ordered Sr0.5Ca0.5F2 (R-3m), mobile electrons by r²SCAN + spin-orbit coupling -> Seebeck coefficient (1e+18 cm⁻³ doping, 900 K) -558 μV/K, Seebeck coefficient (1e+19 cm⁻³ doping, 900 K) -361 μV/K, Seebeck coefficient (1e+20 cm⁻³ doping, 900 K) -175 μV/K
FeTaP (Pnma), positive charge carriers (holes) by r²SCAN + spin-orbit coupling (remark: The undoped crystal's own electrons and holes change the coefficient by 10 μV/K or more up to 10²¹ per cm³ at 300 K, up to 10²¹ at 600 K and up to 10²¹ at 900 K, and the second set's often at heavier doping and lower temperature too. Those values, of which some even have their sign reversed, hang on the overlap, and on giving electrons and holes the same relaxation time. r2SCAN can close a real gap. HSE06 gives these bands no gap) -> Seebeck coefficient (1e+18 cm⁻³ doping, 900 K) -3 μV/K, Seebeck coefficient (1e+19 cm⁻³ doping, 900 K) -3 μV/K, Seebeck coefficient (1e+20 cm⁻³ doping, 900 K) -3 μV/K, Seebeck coefficient (1e+21 cm⁻³ doping, 900 K) 1 μV/K
PtZn2O4 (P4322), mobile electrons by r²SCAN + spin-orbit coupling -> Seebeck coefficient (1e+18 cm⁻³ doping, 900 K) -720 μV/K, Seebeck coefficient (1e+19 cm⁻³ doping, 900 K) -521 μV/K, Seebeck coefficient (1e+20 cm⁻³ doping, 900 K) -325 μV/K, Seebeck coefficient (1e+21 cm⁻³ doping, 900 K) -141 μV/K
Sb2SiTe4 (R-3m), positive charge carriers (holes) by HSE06 + spin-orbit coupling -> Seebeck coefficient (1e+20 cm⁻³ doping, 900 K) 236 μV/K
huntite-type lanthanum scandium borate, positive charge carriers (holes) by r²SCAN + spin-orbit coupling -> Seebeck coefficient (1e+18 cm⁻³ doping, 900 K) 722 μV/K, Seebeck coefficient (1e+19 cm⁻³ doping, 900 K) 524 μV/K, Seebeck coefficient (1e+20 cm⁻³ doping, 900 K) 327 μV/K, Seebeck coefficient (1e+21 cm⁻³ doping, 900 K) 143 μV/K
Dion–Jacobson layered perovskite Nb3Sr2CsO10, positive charge carriers (holes) by HSE06 + spin-orbit coupling -> Seebeck coefficient (1e+18 cm⁻³ doping, 900 K) 829 μV/K, Seebeck coefficient (1e+19 cm⁻³ doping, 900 K) 631 μV/K, Seebeck coefficient (1e+20 cm⁻³ doping, 900 K) 432 μV/K, Seebeck coefficient (1e+21 cm⁻³ doping, 900 K) 231 μV/K
cubic double perovskite AlSr2SbO6, mobile electrons by HSE06 + spin-orbit coupling -> Seebeck coefficient (1e+18 cm⁻³ doping, 900 K) -491 μV/K, Seebeck coefficient (1e+19 cm⁻³ doping, 900 K) -295 μV/K, Seebeck coefficient (1e+20 cm⁻³ doping, 900 K) -123 μV/K
cristobalite-like boron orthophosphate, positive charge carriers (holes) by HSE06 + spin-orbit coupling -> Seebeck coefficient (1e+18 cm⁻³ doping, 900 K) 917 μV/K, Seebeck coefficient (1e+19 cm⁻³ doping, 900 K) 718 μV/K, Seebeck coefficient (1e+20 cm⁻³ doping, 900 K) 520 μV/K, Seebeck coefficient (1e+21 cm⁻³ doping, 900 K) 321 μV/K
MgNb2O6 (magnesium metaniobate) (P42/mnm), mobile electrons by HSE06 + spin-orbit coupling -> Seebeck coefficient (1e+18 cm⁻³ doping, 900 K) -761 μV/K, Seebeck coefficient (1e+19 cm⁻³ doping, 900 K) -563 μV/K, Seebeck coefficient (1e+20 cm⁻³ doping, 900 K) -364 μV/K, Seebeck coefficient (1e+21 cm⁻³ doping, 900 K) -167 μV/K
In4HgP4S (R3m), positive charge carriers (holes) by r²SCAN + spin-orbit coupling (remark: The undoped crystal's own electrons and holes change the coefficient by 10 μV/K or more up to 10¹⁸ per cm³ at 900 K, and the second set's often at heavier doping and lower temperature too. Those values hang on the gap, and on giving electrons and holes the same relaxation time. r2SCAN usually makes a gap too narrow. HSE06 gives these bands a gap of 1.16 eV) -> Seebeck coefficient (1e+18 cm⁻³ doping, 900 K) 449 μV/K, Seebeck coefficient (1e+19 cm⁻³ doping, 900 K) 458 μV/K, Seebeck coefficient (1e+20 cm⁻³ doping, 900 K) 271 μV/K, Seebeck coefficient (1e+21 cm⁻³ doping, 900 K) 120 μV/K
jeremejevite Al6B5O15F3, positive charge carriers (holes) by HSE06 + spin-orbit coupling (remark: The holes are so heavy that they may hop rather than move in bands, which the calculation assumes) -> Seebeck coefficient (1e+18 cm⁻³ doping, 900 K) 851 μV/K, Seebeck coefficient (1e+19 cm⁻³ doping, 900 K) 653 μV/K, Seebeck coefficient (1e+20 cm⁻³ doping, 900 K) 455 μV/K, Seebeck coefficient (1e+21 cm⁻³ doping, 900 K) 256 μV/K
ordered PtTe0.5Se1.5 (C2/m), mobile electrons by HSE06 + spin-orbit coupling -> Seebeck coefficient (1e+18 cm⁻³ doping, 900 K) -115 μV/K, Seebeck coefficient (1e+19 cm⁻³ doping, 900 K) -155 μV/K, Seebeck coefficient (1e+20 cm⁻³ doping, 900 K) -243 μV/K, Seebeck coefficient (1e+21 cm⁻³ doping, 900 K) -110 μV/K
PbB4O7 (Pmn21), electrons by HSE06 + spin-orbit coupling -> Seebeck coefficient (1e+18 cm⁻³ doping, 900 K) -621 μV/K, Seebeck coefficient (1e+19 cm⁻³ doping, 900 K) -424 μV/K, Seebeck coefficient (1e+20 cm⁻³ doping, 900 K) -232 μV/K, Seebeck coefficient (1e+21 cm⁻³ doping, 900 K) -75 μV/K
LaAs2P (Pm), mobile electrons by r²SCAN + spin-orbit coupling (remark: The undoped crystal's own electrons and holes change the coefficient by 10 μV/K or more up to 10¹⁹ per cm³ at 300 K, up to 10²⁰ at 600 K and up to 10²⁰ at 900 K, and the second set's often at heavier doping and lower temperature too. Those values hang on the overlap, and on giving electrons and holes the same relaxation time. r2SCAN can close a real gap. HSE06 gives these bands no gap) -> Seebeck coefficient (1e+18 cm⁻³ doping, 900 K) -36 μV/K, Seebeck coefficient (1e+19 cm⁻³ doping, 900 K) -42 μV/K, Seebeck coefficient (1e+20 cm⁻³ doping, 900 K) -83 μV/K
α-gallia, positive charge carriers (holes) by r²SCAN + spin-orbit coupling -> Seebeck coefficient (1e+18 cm⁻³ doping, 900 K) 881 μV/K, Seebeck coefficient (1e+19 cm⁻³ doping, 900 K) 683 μV/K, Seebeck coefficient (1e+20 cm⁻³ doping, 900 K) 485 μV/K, Seebeck coefficient (1e+21 cm⁻³ doping, 900 K) 290 μV/K
Na2PtF6 (sodium hexafluoroplatinate(IV)) (P321), mobile electrons by r²SCAN + spin-orbit coupling (remark: The electrons are so heavy that they may hop rather than move in bands, which the calculation assumes) -> Seebeck coefficient (1e+18 cm⁻³ doping, 900 K) -885 μV/K, Seebeck coefficient (1e+19 cm⁻³ doping, 900 K) -686 μV/K, Seebeck coefficient (1e+20 cm⁻³ doping, 900 K) -488 μV/K, Seebeck coefficient (1e+21 cm⁻³ doping, 900 K) -287 μV/K
Os3MgB4 (Cmcm), positive charge carriers (holes) by r²SCAN + spin-orbit coupling (remark: The undoped crystal's own electrons and holes change the coefficient by 10 μV/K or more up to 10²¹ per cm³ at 300 K, up to 10²¹ at 600 K and up to 10²¹ at 900 K, and the second set's often at heavier doping and lower temperature too. Those values, of which some even have their sign reversed, hang on the overlap, and on giving electrons and holes the same relaxation time. r2SCAN can close a real gap. HSE06 gives these bands no gap) -> Seebeck coefficient (1e+20 cm⁻³ doping, 900 K) 0 μV/K
Al2SiO (I-42d), mobile electrons by r²SCAN + spin-orbit coupling (remark: The undoped crystal's own electrons and holes change the coefficient by 10 μV/K or more up to 10²⁰ per cm³ at 300 K, up to 10²⁰ at 600 K and up to 10²⁰ at 900 K, and the second set's often at heavier doping and lower temperature too. Those values, of which some even have their sign reversed, hang on the overlap, and on giving electrons and holes the same relaxation time. r2SCAN can close a real gap. HSE06 gives these bands no gap) -> Seebeck coefficient (1e+18 cm⁻³ doping, 900 K) 27 μV/K, Seebeck coefficient (1e+19 cm⁻³ doping, 900 K) 26 μV/K, Seebeck coefficient (1e+20 cm⁻³ doping, 900 K) 14 μV/K, Seebeck coefficient (1e+21 cm⁻³ doping, 900 K) -45 μV/K
InY3O6 (R-3), positive charge carriers (holes) by r²SCAN + spin-orbit coupling -> Seebeck coefficient (1e+18 cm⁻³ doping, 900 K) 828 μV/K, Seebeck coefficient (1e+19 cm⁻³ doping, 900 K) 630 μV/K, Seebeck coefficient (1e+20 cm⁻³ doping, 900 K) 431 μV/K, Seebeck coefficient (1e+21 cm⁻³ doping, 900 K) 232 μV/K
Bi2Ba4O (P21/m), mobile electrons by r²SCAN + spin-orbit coupling (remark: The undoped crystal's own electrons and holes change the coefficient by 10 μV/K or more up to 10¹⁹ per cm³ at 900 K, and the second set's often at heavier doping and lower temperature too. Those values hang on the gap, and on giving electrons and holes the same relaxation time. r2SCAN usually makes a gap too narrow. HSE06 gives these bands a gap of 0.61 eV) -> Seebeck coefficient (1e+18 cm⁻³ doping, 900 K) -212 μV/K, Seebeck coefficient (1e+19 cm⁻³ doping, 900 K) -375 μV/K, Seebeck coefficient (1e+20 cm⁻³ doping, 900 K) -215 μV/K, Seebeck coefficient (1e+21 cm⁻³ doping, 900 K) -68 μV/K
MgSb2Te4 (R-3m), positive charge carriers (holes) by HSE06 + spin-orbit coupling -> Seebeck coefficient (1e+18 cm⁻³ doping, 900 K) -55 μV/K, Seebeck coefficient (1e+19 cm⁻³ doping, 900 K) 314 μV/K, Seebeck coefficient (1e+20 cm⁻³ doping, 900 K) 201 μV/K, Seebeck coefficient (1e+21 cm⁻³ doping, 900 K) 141 μV/K
ZrTi2Ni2Pd2As4 (Pm), holes by HSE06 + spin-orbit coupling -> Seebeck coefficient (1e+18 cm⁻³ doping, 900 K) 1 μV/K, Seebeck coefficient (1e+19 cm⁻³ doping, 900 K) 2 μV/K, Seebeck coefficient (1e+20 cm⁻³ doping, 900 K) 9 μV/K, Seebeck coefficient (1e+21 cm⁻³ doping, 900 K) 43 μV/K
Ba3Te4O11 (P-1), positive charge carriers (holes) by HSE06 + spin-orbit coupling (remark: The holes are so heavy that they may hop rather than move in bands, which the calculation assumes) -> Seebeck coefficient (1e+18 cm⁻³ doping, 900 K) 771 μV/K, Seebeck coefficient (1e+19 cm⁻³ doping, 900 K) 572 μV/K, Seebeck coefficient (1e+20 cm⁻³ doping, 900 K) 373 μV/K, Seebeck coefficient (1e+21 cm⁻³ doping, 900 K) 168 μV/K
BiSr3As (Pmmn), mobile electrons by HSE06 + spin-orbit coupling -> Seebeck coefficient (1e+18 cm⁻³ doping, 900 K) -577 μV/K, Seebeck coefficient (1e+19 cm⁻³ doping, 900 K) -436 μV/K, Seebeck coefficient (1e+20 cm⁻³ doping, 900 K) -263 μV/K, Seebeck coefficient (1e+21 cm⁻³ doping, 900 K) -132 μV/K